Compound; Symmetry; Theory; Result
HfTa₃WB₅O₂₀; I4₁md; hybrid DFT (HSE06); cell volume (120 atoms) 1060 Å³
La₂₉As₂₄Te₄Se₃; I4/mmm; r2SCAN+rVV10; "cell volume 3562 Å³; number of formula units Z 2"
La₂Mn₃O₉; C2/m; DFT (r2SCAN); "cell volume (112 atoms) 1289 Å³; volume per atom 11.51 Å³"
RhHf₇O₁₆; P1; DFT (r2SCAN); cell volume (Z = 1) 267.8 Å³
NiCu₆; P1̄; r2SCAN+rVV10; cell volume (7 atoms) 77.83 Å³
MoWRh₆Al₄; I4/mmm; PET-OMat-S (machine-learned potential); "cell volume 333.9 Å³; number of formula units Z 2"
FePtTe₄; P2/m; r2SCAN+rVV10; "cell volume 148.2 Å³; number of formula units Z 1"
elemental selenium; Pbam; PBE+D3(BJ); cell volume (4 atoms) 88.12 Å³
TaWO₄; Cmmm; revPBE; "cell volume 140.9 Å³; number of atoms in the cell 12"
ZrTiSe₄; I4̄m2; GFN1-xTB (tight binding); "cell volume 279.8 Å³; number of formula units Z 2"
HfMo₃N₄; P4/mmm; DFT (PBE); "cell volume 84.96 Å³; number of formula units Z 1"
In₄C₄PH₁₂ClF₁₂; F4̄3m; DFT (r2SCAN); "cell volume 1504 Å³; number of atoms in the cell 136"
LiBaMgAuAs₂; C2/m; DFT (PBE); "cell volume 571.7 Å³; number of formula units Z 4"
FrK2NbO4; I-42m; hybrid DFT (HSE06); "cell volume 358.0 Å³; number of atoms in the cell 16"
Ba₂TiSnSe₆; Fm3̄m; mBEEF; "cell volume 1128 Å³; number of atoms in the cell 40"
ScHf₉N₁₂; C2/m; DFT (r2SCAN); cell volume (44 atoms) 545.2 Å³